r²SCAN+rVV10 gives Cs2KLuAs2 in Ibam a Lu–As nearest-neighbor distance of 2.78 angstrom, a K–As nearest-neighbor distance of 3.30 angstrom and a Cs–As nearest-neighbor distance of 3.64 angstrom.
r²SCAN predicts that SnO2 in Pnma has a Sn–O nearest-neighbor distance of 2.05 angstrom.
r²SCAN predicts that La2Ir4ZnGe3 in P-4m2 has an Ir–Ge nearest-neighbor distance of 2.47 angstrom, an Ir–Zn nearest-neighbor distance of 2.53 angstrom and a La–Ir nearest-neighbor distance of 3.22 angstrom.
r²SCAN gives WMn4Al3 in P4/mmm a Mn–Al nearest-neighbor distance of 2.51 angstrom and a W–Mn nearest-neighbor distance of 2.54 angstrom.
r²SCAN+rVV10 predicts that La4PTe2Se in P2/m has a La–P nearest-neighbor distance of 2.95 angstrom, a La–Se nearest-neighbor distance of 3.04 angstrom and a La–Te nearest-neighbor distance of 3.23 angstrom.
r²SCAN+rVV10 gives RbOsOCl4 in C2/m an Os–O nearest-neighbor distance of 1.87 angstrom, an Os–Cl nearest-neighbor distance of 2.33 angstrom and a Rb–Cl nearest-neighbor distance of 3.22 angstrom.
r²SCAN predicts that Ir4CuB3 in Pmmm has an Ir–B nearest-neighbor distance of 2.11 angstrom and an Ir–Cu nearest-neighbor distance of 2.71 angstrom.
r²SCAN+rVV10 gives C4H6N4O8 in P-1 a C–H nearest-neighbor distance of 1.09 angstrom, an O–N nearest-neighbor distance of 1.21 angstrom and a shortest C–C distance of 1.51 angstrom.
r²SCAN gives VMn2Al5 in I4/mmm a Mn–Al nearest-neighbor distance of 2.58 angstrom and a V–Al nearest-neighbor distance of 2.72 angstrom.
r²SCAN+rVV10 gives PbIrCl6 in P-1 an Ir–Cl nearest-neighbor distance of 2.30 angstrom and a Pb–Cl nearest-neighbor distance of 2.89 angstrom.
r²SCAN predicts that Pd6CuGa2 in P42/mnm has a Pd–Cu nearest-neighbor distance of 2.52 angstrom and a Pd–Ga nearest-neighbor distance of 2.59 angstrom.
r²SCAN predicts that Sc5MgRu6 in Immm has a Sc–Ru nearest-neighbor distance of 2.72 angstrom and a Mg–Ru nearest-neighbor distance of 2.76 angstrom.